DFT results

crystal	symmetry	system	theory	remark	result
Ba2CrNbO6	Fm-3m	-	r²SCAN+U and HSE06	-	frequency of the highest polar LO mode 706 cm-1
Ru4Co5	I4/mmm	-	SevenNet-l3i5 (machine-learned potential)	doubtful: it relaxed to a cell whose proportions differ from the given one's by over 8%	V/N 12 Å³ per atom
Sr2CaAu4Zn3	P-4m2	-	DFT-r2SCAN	-	average Bader volume of Sr 20.0 Å^3; average Bader volume of Ca 14.3 Å^3; average Bader volume of Au 30.5 Å^3; average Bader volume of Zn 18.3 Å^3
NaNO	P21/c	chlorine substitutional on oxygen, site 4e at 0.03 0.15 0.86	DD-RSH-CAM	-	(+1/0) donor level above the valence band 2.84 eV; (+1/0) donor level below the conduction band 4.70 eV; (0/-1) acceptor level above the valence band 4.58 eV; (0/-1) acceptor level below the conduction band 2.96 eV
Y3TaRu4	P4/mmm	-	DFT-r2SCAN	-	real part ε1 of the complex permittivity for 633 nm light 0.78; dielectric loss factor ε″ at 633 nm wavelength 15
IrPtSi2	Pmc21	-	DFT-HSE06	-	compression modulus 222 GPa
CuIr3In8	Pm-3m	-	DFT-HSE06	doubtful	Voigt–Reuss–Hill shear modulus 34.19 GPa; isotropic Young's modulus in the Voigt–Reuss–Hill (VRH) scheme 92.22 GPa; Hill-averaged Poisson ratio 0.349; longitudinal acoustic velocity (polycrystalline average) 3.814 km s⁻¹; transverse acoustic velocity vT in polycrystalline form 1.838 km s⁻¹; θD from elastic constants 221.8 K
Sr2(HF2)(PF6)F2	P-1	-	r²SCAN+SOC	-	spin splitting of the valence band 0.00 meV; valence-band spin-splitting constant 0.00 eV Å; conduction band spin-splitting energy 0.00 meV; k-linear conduction-band spin-splitting coefficient 0.00 eV Å
CuTi5S10	P-1	-	DFT-r2SCAN	-	formation energy per atom -1.4 eV/atom
cesium tetrachloropalladate(II) (Cs2PdCl4)	P4/mmm	-	DFT-HSE06	-	calculated Eg 3.4 eV
C9H14F5PSe	P-1	-	DFT-HSE06	-	calculated Eg 3.9 eV
HfScZnGa	F-43m	-	DFT-PBEsol	-	lowest zone-center optical phonon frequency (negative if imaginary) 149.4 cm-1